DFT results

Formula & Symmetry & Theory & Result \\
\hline
AuCu2Sn & I-4m2 & PET-OMat-S (machine-learned potential) & Hill shear modulus 10.29 GPa; E$_{VRH}$ 29.89 GPa; elastic constant C$_{11}$ 112.5 GPa; elastic constant C$_{12}$ 110.6 GPa; elastic constant C$_{13}$ 85.77 GPa; elastic constant C$_{33}$ 140.5 GPa \\
PtAu$_2$Cu$_9$ & P$\bar{3}$m1, No. 164 & EAM (force field) & Hill shear modulus 31.91 GPa; E$_{VRH}$ 86.53 GPa; elastic constant C$_{11}$ 162.8 GPa; elastic constant C$_{12}$ 76.23 GPa; elastic constant C$_{13}$ 60.55 GPa; elastic constant C$_{33}$ 179.3 GPa \\
IrNi & I4$_1$/amd, No. 141 & SevenNet-0 (machine-learned potential) & Hill shear modulus 52.11 GPa; E$_{VRH}$ 147.2 GPa; elastic constant C$_{11}$ 315.8 GPa; elastic constant C$_{12}$ 248.8 GPa; elastic constant C$_{13}$ 268.6 GPa; elastic constant C$_{33}$ 315.9 GPa \\
Sc$_3$Ru$_2$PdIn$_3$ & P$\bar{6}$2m, No. 189 & PET-OMAD-S (machine-learned potential) & Hill shear modulus 30.54 GPa; E$_{VRH}$ 84.25 GPa; elastic constant C$_{11}$ 162.9 GPa; elastic constant C$_{12}$ 119.4 GPa; elastic constant C$_{13}$ 96.96 GPa; elastic constant C$_{33}$ 122.5 GPa \\
Rb2AuAgS2 & C2/m & PET-OMAD-S (machine-learned potential) & Hill shear modulus 5.38 GPa; E$_{VRH}$ 14.44 GPa; ν (Hill average) 0.343; longitudinal sound velocity v$_l$ (polycrystalline) 2.234 km s⁻¹; shear sound speed (polycrystalline) 1.091 km s⁻¹; Debye temperature from elastic constants 113.7 K \\
SnGe$_3$Pb$_6$ & Imm2, No. 44 & PET-MAD-S 1.6 (machine-learned potential) & Hill shear modulus 16.71 GPa; E$_{VRH}$ 44.07 GPa; ν (Hill average) 0.319; longitudinal sound velocity v$_l$ (polycrystalline) 2.896 km s⁻¹; shear sound speed (polycrystalline) 1.492 km s⁻¹; Debye temperature from elastic constants 152.1 K \\
Rh$_5$Sn$_3$ & Cmmm, No. 65 & PET-OMat-S (machine-learned potential) & Hill shear modulus 61.25 GPa; E$_{VRH}$ 163.4 GPa; ν (Hill average) 0.334; longitudinal sound velocity v$_l$ (polycrystalline) 4.730 km s⁻¹; shear sound speed (polycrystalline) 2.360 km s⁻¹; Debye temperature from elastic constants 310.1 K \\
Cu$_3$Al$_2$GaS$_6$ & C2/m, No. 12 & PET-OMAD-S (machine-learned potential) & Hill shear modulus 20.16 GPa; E$_{VRH}$ 55.67 GPa; highest Γ-point phonon frequency of the simulation cell 461.1 1/cm; excess enthalpy over a mechanical mixture of R$\bar{3}$m CuGaS$_2$ and R$\bar{3}$m CuAlS$_2$ 1.159 meV per atom; ν (Hill average) 0.381; longitudinal sound velocity v$_l$ (polycrystalline) 5.252 km s⁻¹ \\
NaAg$_2$ScCl$_6$ & R3, No. 146 & PBEsol & Hill shear modulus 8.16 GPa; E$_{VRH}$ 22.66 GPa; elastic constant C$_{11}$ 47.48 GPa; elastic constant C$_{12}$ 31.08 GPa; elastic constant C$_{13}$ 27.54 GPa \\
Sc$_2$PdCu$_2$ & I4/mmm, No. 139 & SevenNet-l3i5 (machine-learned potential) & Hill shear modulus 25.87 GPa; E$_{VRH}$ 72.17 GPa; elastic constant C$_{11}$ 142.7 GPa; elastic constant C$_{12}$ 99.11 GPa; elastic constant C$_{13}$ 102.6 GPa; elastic constant C$_{33}$ 135.9 GPa \\
RbAuSeS$_2$ & C2/c, No. 15 & PBEsol & Hill shear modulus 7.59 GPa; E$_{VRH}$ 19.55 GPa; ν (Hill average) 0.289; longitudinal sound velocity v$_l$ (polycrystalline) 2.205 km s⁻¹; shear sound speed (polycrystalline) 1.202 km s⁻¹ \\
ScAuSn & P6$_3$/mmc, No. 194 & PET-MAD-S 1.6 (machine-learned potential) & Hill shear modulus 20.32 GPa; E$_{VRH}$ 56.29 GPa; total energy with respect to the P$\bar{6}$2m structure 43.62 meV per atom; ν (Hill average) 0.385; longitudinal sound velocity v$_l$ (polycrystalline) 3.358 km s⁻¹; shear sound speed (polycrystalline) 1.452 km s⁻¹ \\
FeMnPt$_3$Ni$_4$ & Imm2, No. 44 & MACE-MPA-0 (machine-learned potential) & Hill shear modulus 86.42 GPa; E$_{VRH}$ 226.3 GPa; highest Γ-point phonon frequency of the simulation cell 241.8 1/cm; excess enthalpy over a mechanical mixture of I4/mmm FePt$_4$Ni$_4$ and I4/mmm FeMn$_4$Ni$_4$ -45.81 meV per atom; ν (Hill average) 0.309; longitudinal sound velocity v$_l$ (polycrystalline) 4.878 km s⁻¹ \\
NiPt$_2$Cu$_5$ & Pmmm, No. 47 & PET-OMat-S (machine-learned potential) & Hill shear modulus 59.10 GPa; E$_{VRH}$ 159.2 GPa; ν (Hill average) 0.347; longitudinal sound velocity v$_l$ (polycrystalline) 4.503 km s⁻¹; shear sound speed (polycrystalline) 2.180 km s⁻¹; Debye temperature from elastic constants 311.9 K \\
AlInTe$_3$ & R3m, No. 160 & PET-OMat-S+D3(BJ) (machine-learned potential) & Hill shear modulus 12.36 GPa; E$_{VRH}$ 32.84 GPa; elastic constant C$_{11}$ 60.95 GPa; elastic constant C$_{12}$ 32.01 GPa; elastic constant C$_{13}$ 17.04 GPa; elastic constant C$_{33}$ 42.95 GPa \\
IrPt$_3$Sn$_8$ & Pm$\bar{3}$m, No. 221 & PBEsol & Hill shear modulus 31.59 GPa; E$_{VRH}$ 86.67 GPa; highest Γ-point phonon frequency of the simulation cell 186.4 1/cm; ν (Hill average) 0.372; longitudinal sound velocity v$_l$ (polycrystalline) 3.778 km s⁻¹; shear sound speed (polycrystalline) 1.706 km s⁻¹ \\
MgZrPbO$_5$ & P$\bar{1}$, No. 2 & PBEsol & Hill shear modulus 58.01 GPa; E$_{VRH}$ 152.6 GPa; ν (Hill average) 0.316; longitudinal sound velocity v$_l$ (polycrystalline) 5.728 km s⁻¹; shear sound speed (polycrystalline) 2.974 km s⁻¹ \\
Ba$_2$Ti$_2$PN$_3$ & Imma, No. 74 & MACE-MPA-0 (machine-learned potential) & Hill shear modulus 36.89 GPa; E$_{VRH}$ 94.31 GPa; highest Γ-point phonon frequency of the simulation cell 725.1 1/cm; ν (Hill average) 0.278; longitudinal sound velocity v$_l$ (polycrystalline) 4.920 km s⁻¹; shear sound speed (polycrystalline) 2.728 km s⁻¹ \\
Ni$_4$GeS$_4$Se & R3m, No. 160 & PET-OMat-S (machine-learned potential) & Hill shear modulus 38.79 GPa; E$_{VRH}$ 103.2 GPa; elastic constant C$_{11}$ 163.4 GPa; elastic constant C$_{12}$ 81.36 GPa; elastic constant C$_{13}$ 78.91 GPa; elastic constant C$_{33}$ 119.2 GPa \\
LaMn$_{12}$ & I4/mmm, No. 139 & MACE-MPA-0 (machine-learned potential) & Hill shear modulus 77.23 GPa; E$_{VRH}$ 192.8 GPa; elastic constant C$_{11}$ 211.7 GPa; elastic constant C$_{12}$ 70.71 GPa; elastic constant C$_{13}$ 82.49 GPa; elastic constant C$_{33}$ 264.6 GPa \\
TaVB$_4$ & Pmma, No. 51 & MACE-MPA-0 (machine-learned potential) & Hill shear modulus 242.3 GPa; E$_{VRH}$ 571.8 GPa; ν (Hill average) 0.180; longitudinal sound velocity v$_l$ (polycrystalline) 8.321 km s⁻¹; shear sound speed (polycrystalline) 5.199 km s⁻¹; Debye temperature from elastic constants 835.7 K \\